1. (103) tetragonal bilayer strontium ruthenate surface, top layer half a layer of O, then Sr: r2SCAN meta-GGA scalar surface stress ½ Tr f (positive if tensile) 0.5 N/m
2. CsHg2TlSe4 (I222): mTASK hole conductivity effective mass (directional harmonic mean) 1.487 m₀, median energy of optical transitions 5.405 eV
3. LaGa3Ge (Cmcm, No. 63): r2SCAN meta-GGA nearest-neighbour Ga–Ge distance 2.48 Å, Ga–Ga nearest-neighbor distance 2.58 Å, nearest-neighbour La–Ga distance 3.30 Å
4. Sn (100) on SrO-terminated SrTiO3 (001) (cubic perovskite structure): r2SCAN+rVV10 with HSE06 band edges n-type Schottky barrier 0.68 eV
5. RuN2 (ruthenium dinitride) (Pnnm, No. 58): r2SCAN meta-GGA modulus of rigidity 181 GPa, elastic modulus (E) 454 GPa
6. Heusler Pd2TiAl (Fm-3m): r2SCAN meta-GGA per-atom electron population of the occupied Pd(4d) states 9.3, Pd 4d-band center vs. EF (occupied states) -3.98 eV, per-atom electron population of the occupied Ti(3d) states 2.7, Ti 3d-band center vs. EF (occupied states) -2.43 eV, per-atom electron population of the occupied Al(3p) states 2.5, Al 3p-band center vs. EF (occupied states) -3.41 eV
7. Hf6RuBi2 (P-62m, No. 189): r2SCAN meta-GGA avg. Bader charge (Hf) 0.98 e, avg. Bader charge (Ru) -2.56 e, avg. Bader charge (Bi) -1.66 e
8. Ag2MgGeS4 (I-4, No. 82), temperature: 300, mass of: Ag, mass: 24.0: Boltzmann equation in r2SCAN, with Ag's mass set to 24 share of κ_lat due to interband phonon tunnelling at 300 K (r2SCAN, Boltzmann equation, mass substitution on one element) 16.61 %, Γ_4ph/Γ_total of heat-carrying phonons at 300 K (r2SCAN, BTE, mass of one element changed) 28.7 %, mean free path above which phonons carry half of the heat at 300 K (Boltzmann transport equation, r²SCAN, altered mass for one element) 11.8 nm, lattice thermal conductivity along the a axis at 300 K from the Boltzmann transport equation in r2SCAN with the atomic mass of one element changed 1.51 W m⁻¹ K⁻¹, r2SCAN lattice thermal conductivity κ_lat in the b direction at 300 K from the Boltzmann transport equation with one element's mass altered 1.51 W m⁻¹ K⁻¹, phonon thermal conductivity in the c direction at 300 K from the BTE with r2SCAN force constants and one element assigned a different mass 1.39 W m⁻¹ K⁻¹